Task: estimate the r²SCAN+U result for Mn3OF5 (C2/m, monoclinic).
Answer: magnetic moment 0.00 μB per formula unit